Calculated properties

Au5In2Ge (No. 1) by r²SCAN → Au 5d PDOS at EF (states/eV/Au atom) 0.086, In 5s PDOS at EF (states/eV/In atom) 0.13, In 5p PDOS at EF (states/eV/In atom) 0.32, Ge 4s PDOS at EF (states/eV/Ge atom) 0.061, Ge 4p PDOS at EF (states/eV/Ge atom) 0.43
Cs2VF6 (No. 71) by r²SCAN+U → E above hull 0.0 meV atom⁻¹, ρ_calc 3.94 g/cm^3
Mg2PbSnTe4 (No. 10) by HSE06 → ΔEf -0.64 eV atom⁻¹
alpha-cristobalite GeO2 (No. 92), Al at the Ge position by DD-RSH-CAM (remark: further charges may be stable) → trap level Et − Ev (0/-) 3.65 eV, trap depth Ec − Et (0/-) 4.54 eV
YLuNbAsO8 (No. 119) by HSE06+BSE (remark: doubtful) → binding energy of the lowest zero-momentum exciton 0.869 eV, EX (lowest bright state) 5.134 eV, index of refraction n at a wavelength of 589 nm accounting for electron-hole attraction 1.985
C9H16CuN2O7 (No. 2) by r²SCAN+rVV10 → E above hull 135 meV atom⁻¹, cohesive energy (E_coh) 4.57 eV atom⁻¹, ρ_calc 1.76 g/cm^3
rock salt ScN (No. 225) by HSE06 + spin-orbit coupling → intrinsic conductivity normalised by the relaxation time τ at 600 K 0.0013 ×10¹⁸ per Ω m s, intrinsic conductivity normalised by the relaxation time τ at 900 K 0.047 ×10¹⁸ per Ω m s
Cs3F2Cl (No. 164) by WC → cell volume per atom 30.1 Å^3/atom
La4RhPSe2 (No. 10) by r²SCAN+rVV10 → avg. Im ε_inter for λ from 800 to 2500 nm 10
Ba2TiSTe2Se (No. 71) by PET-MAD-S 1.6 (machine-learned potential) → ΔEf -1.87 eV atom⁻¹
Am (P63/mmc) by r²SCAN → unscreened free-carrier plasma energy ħω_p 2.42 eV, minimum Drude plasma frequency over polarization directions 2.32 eV, ħω of the lowest plasmon 8.32 eV, solar absorptance of an opaque sample 42 %, fraction of daylight transmitted by a 10-nm-thick film 23 %, width of the energy range where the principal components of Re ε differ in sign 0.00 eV
BaAgF6 (No. 2) by r²SCAN → silver electric field gradient (Vzz) -17.9 ×10²¹ V/m², EFG asymmetry parameter η at the Ag site 0.07, barium electric field gradient (Vzz) -7.33 ×10²¹ V/m², EFG asymmetry parameter η at the Ba site 0.50, magnitude of e²qQ/h at the Ba site 41.8 MHz, maximum barium nuclear quadrupole resonance (NQR) frequency 21.8 MHz
Cu4Sn2S5 (No. 166) by r²SCAN → D(EF) 0.49 per eV per atom
alpha-NiS (No. 194) by r²SCAN → largest magnetic moment from the spin density integrated over an atomic sphere 1.21 μ_B, splitting between spin-up and spin-down bands averaged over the top 1 eV of filled states 0.176 eV, mean spin-splitting energy over the first 1 eV of the unoccupied bands 0.13 eV, relative energy of the lowest-lying non-altermagnetic spin structure (lowest altermagnet taken as zero) 111 meV per magnetic atom; vs measured: ordered moment 1.5 μB (B8, for Ni, 0 K)
CsCl-type LiAu by r²SCAN → unscreened free-carrier plasma energy ħω_p 7.68 eV, ħω of the lowest plasmon 7.79 eV, plasmonic FOM (−Re ε/Im ε) at 633 nm 1.6, solar absorptance of an opaque sample 20 %, fraction of daylight transmitted by a 10-nm-thick film 27 %, avg. Im ε_inter for λ from 800 to 2500 nm 27
Rb2Pu2TiSe6 (No. 12) by HSE06 → calculated band gap 0.95 eV
Ca2P2Se6 (No. 14) by r²SCAN → ΔEf -1.06 eV atom⁻¹
MoRu5Ga4 (No. 123) by r²SCAN → molybdenum electric field gradient (Vzz) 6.07 ×10²¹ V/m², EFG asymmetry parameter η at the Mo site 0.00, magnitude of e²qQ/h at the Mo site 3.23 MHz, maximum molybdenum nuclear quadrupole resonance (NQR) frequency 0.968 MHz
SnGeSe2 (No. 26) by HSE06 → ε∞ 13.7, refractive index 3.70, birefringence δ 0.195, electronic zero-frequency reflectivity R(0) 0.330, optical polarizability 19.6 Å³ per formula unit
beta-MgSO4 by r²SCAN → mean phonon frequency ⟨ω⟩ for Mg atoms 287 cm⁻¹, mean phonon frequency ⟨ω⟩ for S atoms 705 cm⁻¹, mean phonon frequency ⟨ω⟩ for O atoms 534 cm⁻¹
Sr2Ni2In (No. 15) by r²SCAN → width of the energy range where the principal components of Re ε differ in sign 0.00 eV, avg. Im ε_inter for λ from 800 to 2500 nm 38
Cd2Zn2SSe3 (No. 156) by HSE06 → calculated band gap 1.97 eV
SrPbSe2 (P4/mmm) by r²SCAN+rVV10 → calculated minimum vertical band gap in the presence of SOC 0.35 eV
TiPtGeSi (No. 31) by LDA → cell volume per atom 14.9 Å^3/atom